r2SCAN predicts that NiCo₃ [P6₃/mmc] has a largest atomic magnetic moment of 1.94 μ_B, a μ_0M_s of 1.665 T, an abs((N_↑ − N_↓)/(N_↑ + N_↓)) at EF of 48 % and an energy by which FM order is favored over the best competing order of 122 meV per magnetic atom.
r2SCAN+U gives IrMn₂O₆ [Pbcn] a largest atomic magnetic moment of 2.77 μ_B, a μ_0M_s of 0.67 T, an abs((N_↑ − N_↓)/(N_↑ + N_↓)) at EF of 99 % and an energy by which FM order is favored over the best competing order of 6 meV per magnetic atom.
r2SCAN+U gives Cr₃NiO₆ [P2₁] a largest atomic magnetic moment of 2.44 μ_B, a μ_0M_s of 0.69 T and an energy by which FM order is favored over the best competing order of -26 meV per magnetic atom.
r2SCAN+rVV10 predicts that TiGa31Sb24As8 [P1] (remark: the magnetic order is undecided) has a largest atomic magnetic moment of 0.81 μ_B, a μ_0M_s of 0.01 T and an energy by which FM order is favored over the best competing order of 0.0 meV per magnetic atom.